Simulation summary

Q: What does DFT (LDA) give for Co2Ga2Se5 [P-3m1] (remark: doubtful)?
A: The elastic stiffness constant C44 is 13.69 GPa and the Poisson's ratio (Voigt–Reuss–Hill average) is 0.297.

Task: estimate the SOGGA result for ReAlPb [I4mm].
Answer: elastic stiffness constant C44 122.8 GPa, Poisson's ratio (Voigt–Reuss–Hill average) 0.223, polycrystalline longitudinal sound velocity 4.595 km/s, transverse elastic wave velocity in the polycrystal 2.744 km/s and Debye temperature ΘD from the average sound velocity 350.2 K

Task: estimate the PET-OMat-S (machine-learned potential) result for Y2PtPdP2 [P-6m2].
Answer: elastic stiffness constant C44 45.70 GPa, Poisson's ratio (Voigt–Reuss–Hill average) 0.329, polycrystalline longitudinal sound velocity 4.790 km/s, transverse elastic wave velocity in the polycrystal 2.420 km/s and Debye temperature ΘD from the average sound velocity 302.3 K

Task: estimate the PET-OMat-S (machine-learned potential) result for tetragonal NiCo2Lu [P4/mmm, tetragonal].
Answer: elastic stiffness constant C44 70.84 GPa, Poisson's ratio (Voigt–Reuss–Hill average) 0.333, polycrystalline longitudinal sound velocity 4.213 km/s, transverse elastic wave velocity in the polycrystal 2.109 km/s and Debye temperature ΘD from the average sound velocity 294.0 K

Task: estimate the PET-OMAD-S (machine-learned potential) result for rhombohedral ordered In0.4Ga0.6As0.6Sb0.4 [R3m, rhombohedral].
Answer: elastic stiffness constant C44 20.47 GPa, Poisson's ratio (Voigt–Reuss–Hill average) 0.296, hardness (Vickers, empirical estimate) 3.652 GPa, polycrystalline longitudinal sound velocity 3.885 km/s, transverse elastic wave velocity in the polycrystal 2.092 km/s and Debye temperature ΘD from the average sound velocity 231.1 K

Task: estimate the MACE-MPA-0 (machine-learned potential) result for tetragonal ZnPd3Dy2Si4 [P-4m2, tetragonal].
Answer: elastic stiffness constant C44 54.70 GPa, Poisson's ratio (Voigt–Reuss–Hill average) 0.349, polycrystalline longitudinal sound velocity 4.744 km/s, transverse elastic wave velocity in the polycrystal 2.283 km/s and Debye temperature ΘD from the average sound velocity 295.3 K

Task: estimate the PET-MAD-S 1.6 (machine-learned potential) result for tetragonal GaZn2MgCa [I-4m2, tetragonal].
Answer: elastic stiffness constant C44 33.72 GPa, Poisson's ratio (Voigt–Reuss–Hill average) 0.318, polycrystalline longitudinal sound velocity 4.386 km/s, transverse elastic wave velocity in the polycrystal 2.265 km/s and Debye temperature ΘD from the average sound velocity 277.8 K

Task: estimate the PET-OMAD-S+D3(BJ) (machine-learned potential) result for rhombohedral BiMgCaCl [R-3m, rhombohedral].
Answer: elastic stiffness constant C44 31.66 GPa and Poisson's ratio (Voigt–Reuss–Hill average) 0.265

Q: What does SevenNet-l3i5 (machine-learned potential) give for hexagonal AgCsTe [P63/mmc, hexagonal]?
A: The elastic stiffness constant C44 is 7.03 GPa, the Poisson's ratio (Voigt–Reuss–Hill average) is 0.266, the polycrystalline longitudinal sound velocity is 2.506 km/s, the transverse elastic wave velocity in the polycrystal is 1.415 km/s and the Debye temperature ΘD from the average sound velocity is 138.6 K.

Q: What does SevenNet-l3i5 (machine-learned potential) give for tetragonal Cr2Ti3 [I4/mmm, tetragonal]?
A: The elastic stiffness constant C44 is 2.67 GPa and the Poisson's ratio (Voigt–Reuss–Hill average) is 0.457.

Q: What does DFT-PBEsol give for rhombohedral Lu2C3N6 [R32, rhombohedral]?
A: The elastic stiffness constant C44 is 28.49 GPa, the Poisson's ratio (Voigt–Reuss–Hill average) is 0.358, the polycrystalline longitudinal sound velocity is 5.154 km/s, the transverse elastic wave velocity in the polycrystal is 2.422 km/s and the Debye temperature ΘD from the average sound velocity is 328.8 K.

Q: What does PET-OMat-S (machine-learned potential) give for rhombohedral PbSn2Cu3 [R32, rhombohedral]?
A: The elastic stiffness constant C44 is 34.13 GPa, the Poisson's ratio (Voigt–Reuss–Hill average) is 0.316, the polycrystalline longitudinal sound velocity is 3.428 km/s, the transverse elastic wave velocity in the polycrystal is 1.778 km/s and the Debye temperature ΘD from the average sound velocity is 217.6 K.

Task: estimate the SevenNet-l3i5 (machine-learned potential) result for trigonal Zn5HgSe4Te2 [P31m, trigonal].
Answer: elastic stiffness constant C44 16.06 GPa, Poisson's ratio (Voigt–Reuss–Hill average) 0.333, polycrystalline longitudinal sound velocity 3.611 km/s, transverse elastic wave velocity in the polycrystal 1.807 km/s and Debye temperature ΘD from the average sound velocity 201.9 K

Q: What does DFT-r2SCAN give for rhombohedral Ni2AgIO6 [R3, rhombohedral] (remark: not the ground state)?
A: The elastic stiffness constant C44 is 29.39 GPa, the highest spin magnetic moment among all atomic sites is 1.698 Bohr magnetons, the Poisson's ratio (Voigt–Reuss–Hill average) is 0.365, the polycrystalline longitudinal sound velocity is 5.535 km/s, the transverse elastic wave velocity in the polycrystal is 2.553 km/s and the Debye temperature ΘD from the average sound velocity is 379.2 K.

Q: What does SevenNet-0 (machine-learned potential) give for MoPd3 [I4/mmm]?
A: The elastic stiffness constant C44 is 67.23 GPa, the Poisson's ratio (Voigt–Reuss–Hill average) is 0.410, the polycrystalline longitudinal sound velocity is 4.665 km/s, the transverse elastic wave velocity in the polycrystal is 1.822 km/s and the Debye temperature ΘD from the average sound velocity is 247.7 K.

Task: estimate the PET-OMat-S (machine-learned potential) result for hexagonal Al3Co [P63/mmc, hexagonal].
Answer: elastic stiffness constant C44 56.28 GPa, Poisson's ratio (Voigt–Reuss–Hill average) 0.309, polycrystalline longitudinal sound velocity 6.919 km/s, transverse elastic wave velocity in the polycrystal 3.637 km/s and Debye temperature ΘD from the average sound velocity 500.7 K